We ran DFT-r2SCAN on RbHS$_{2}$O$_{7}$ [P2$_{1}$/c, no. 14] and found that its formation energy relative to the convex hull is 0.0 meV atom⁻¹, its cohesive energy (E$_{coh}$) is 4.14 eV/atom and its ρ is 2.66 g cm⁻³.